{"formula": "Y2ZnGa", "sg": "Fm-3m", "xc": "r2SCAN meta-GGA", "volume of the unit cell (Z = 4) [Å³]": 361.6}
{"formula": "K2AgBr3", "sg": "No. 164", "xc": "DFT-LDA", "volume of the unit cell (Z = 1) [Å³]": 168.0, "volume per atom [Å³]": 28.01}
{"formula": "Ga4As3N", "sg": "P-43m", "xc": "SevenNet-l3i5 (machine-learned potential)", "volume of the unit cell [Å³]": 159.3, "number of atoms in the cell": 8, "volume per atom [Å³]": 19.91}
{"formula": "NiPtSi2", "sg": "No. 26", "xc": "r2SCAN meta-GGA", "unit cell volume [Å³]": 107.9, "number of atoms in the cell": 8}